First-principles data

We ran GGA-PBEsol on Mg₂CdZnO₄ (R3̄m) and found that its shear modulus (Hill average) is 76.34 GPa, its Young's modulus (Hill average) is 197.8 GPa, its elastic constant C11 is 271.7 GPa, its elastic constant C12 is 106.4 GPa and its elastic constant C13 is 98.75 GPa.
We ran MACE-MPA-0 (machine-learned potential) on Sr8BiSb3O2 (Amm2) and found that its shear modulus (Hill average) is 25.95 GPa, its Young's modulus (Hill average) is 64.17 GPa, its highest zone-centre vibration of the computed cell is 349.2 cm⁻¹, its energy of mixing from Sr4Bi2O and Sr4Sb2O in the I4/mmm structure is 2.717 meV/atom, its Poisson's ratio (Hill average) is 0.236 and its longitudinal speed of sound in a polycrystal is 3.892 km/s.
We ran MACE-MPA-0 (machine-learned potential) on LaTi₂Al₄ (I4/mmm) and found that its shear modulus (Hill average) is 47.04 GPa, its Young's modulus (Hill average) is 118.2 GPa, its elastic constant C11 is 135.2 GPa, its elastic constant C12 is 65.85 GPa, its elastic constant C13 is 50.08 GPa and its elastic constant C33 is 128.5 GPa.
When PdCuO₂ (R3̄m) is calculated with PET-OMat-S (machine-learned potential), the shear modulus (Hill average) is 39.50 GPa, the Young's modulus (Hill average) is 109.0 GPa, the elastic constant C11 is 168.2 GPa, the elastic constant C12 is 111.9 GPa, the elastic constant C13 is 118.1 GPa and the elastic constant C33 is 448.4 GPa.
We ran GGA-PBEsol on SrSbS₂Cl (C2/m) and found that its shear modulus (Hill average) is 11.88 GPa, its Young's modulus (Hill average) is 31.01 GPa, its Poisson's ratio (Hill average) is 0.305, its longitudinal speed of sound in a polycrystal is 3.392 km/s and its transverse speed of sound in a polycrystal is 1.795 km/s.
We ran MACE-MPA-0 (machine-learned potential) on Sc4AsTeSeS (Imma) (Imma order with 100% unlike pairs) and found that its shear modulus (Hill average) is 50.44 GPa, its Young's modulus (Hill average) is 124.1 GPa, its highest zone-centre vibration of the computed cell is 319.9 cm⁻¹, its energy relative to the P2/m order is 4.781 meV/atom, its Poisson's ratio (Hill average) is 0.230 and its longitudinal speed of sound in a polycrystal is 5.418 km/s.
We ran PET-OMAD-S (machine-learned potential) on TiAu₆In (C2/m) and found that its shear modulus (Hill average) is 29.30 GPa, its Young's modulus (Hill average) is 82.26 GPa, its Poisson's ratio (Hill average) is 0.404, its longitudinal speed of sound in a polycrystal is 3.340 km/s, its transverse speed of sound in a polycrystal is 1.343 km/s and its elastic Debye temperature is 175.5 K.
We ran PET-OMat-S (machine-learned potential) on V₅AlC₂ (Immm) and found that its shear modulus (Hill average) is 78.47 GPa, its Young's modulus (Hill average) is 207.5 GPa, its Poisson's ratio (Hill average) is 0.322, its longitudinal speed of sound in a polycrystal is 7.396 km/s, its transverse speed of sound in a polycrystal is 3.789 km/s and its elastic Debye temperature is 558.1 K.
We ran r²SCAN on scheelite-type YVO₄ and found that its shear modulus (Hill average) is 64.65 GPa, its Young's modulus (Hill average) is 170.3 GPa, its elastic constant C11 is 257.1 GPa, its elastic constant C12 is 127.7 GPa, its elastic constant C13 is 103.1 GPa and its elastic constant C33 is 223.7 GPa. When YVO4 (I41/amd) is measured, the Young's modulus is 133 GPa.
When Sr₂BiTaO₆ (C2/m) is calculated with MACE-MPA-0 (machine-learned potential), the shear modulus (Hill average) is 46.31 GPa, the Young's modulus (Hill average) is 123.6 GPa, the highest zone-centre vibration of the computed cell is 705.0 cm⁻¹, the Poisson's ratio (Hill average) is 0.335, the longitudinal speed of sound in a polycrystal is 5.094 km/s and the transverse speed of sound in a polycrystal is 2.538 km/s.
We ran MACE-MPA-0 (machine-learned potential) on Gd3HfO (P-4m2) and found that its shear modulus (Hill average) is 42.01 GPa, its Young's modulus (Hill average) is 108.8 GPa, its highest zone-centre vibration of the computed cell is 354.4 cm⁻¹, its Poisson's ratio (Hill average) is 0.294, its longitudinal speed of sound in a polycrystal is 3.884 km/s and its transverse speed of sound in a polycrystal is 2.096 km/s.
We ran PET-OMat-S (machine-learned potential) on MgHf₂B₆ (P6/mmm) (on the lattice of MgTi2B6) and found that its shear modulus (Hill average) is 274.9 GPa, its Young's modulus (Hill average) is 641.6 GPa, its elastic constant C11 is 699.3 GPa, its elastic constant C12 is 128.2 GPa, its elastic constant C13 is 147.2 GPa and its elastic constant C33 is 645.2 GPa.